First-principles data

Ga$_4$AlN$_2$As$_3$ (R3m, rhombohedral) by rMGGAC => density of states within about 0.2 eV of the Fermi energy 0.064 states/eV per atom
(100)-oriented BaCaSb surface (P4/nmm, tetragonal), slab thickness = 12.3 Å by r2SCAN meta-GGA => density of states within about 0.2 eV of the Fermi energy 0.984 states/eV per atom
MgSc$_2$Ga (Fm$\bar{3}$m, cubic) by HSE06 hybrid DFT => density of states within about 0.2 eV of the Fermi energy 0.452 states/eV per atom, mean magnitude of the group velocity on the Fermi surface 4.370 10⁵ m/s
ScRuIn5 (P4/mmm) by PBEsol+SOC => density of states within about 0.2 eV of the Fermi energy 0.438 states/eV per atom